When As2BaO6 (space group C2/c) is calculated with r2SCAN meta-GGA, the magnetic moment is 0.00 μB/formula unit.

When intermetallic Cr2Re (space group Fd-3m) is calculated with r2SCAN meta-GGA, the magnetic moment is 0.00 μB/formula unit.

When NiCrO3 (space group R-3) is calculated with r2SCAN meta-GGA, the total spin moment per formula unit is 0.00 μB.

We ran r2SCAN meta-GGA on CoPdPt2N (space group P4/mmm) (remark: another spin order may be lower) and found that its net moment is 2.34 μB/formula unit.

When MoS3SeV (space group Cm) is calculated with HSE06+D3(BJ) (remark: another spin order may be lower), the total magnetic moment is 1.03 μB per formula unit.

When Al2V2O7 (space group C2/c) is calculated with r2SCAN+U (remark: the magnetic order is undecided), the magnetic moment is 2.00 μB per formula unit.

When DyIrAl (space group Pnma) is calculated with r2SCAN meta-GGA (remark: 4f moments left out), the net moment is 0.00 μB/formula unit.

When magnesium scandium sulfide (MgSc2S4) (space group C2/m) is calculated with DFT (PBEsol), the total spin moment per formula unit is 0.00 μB.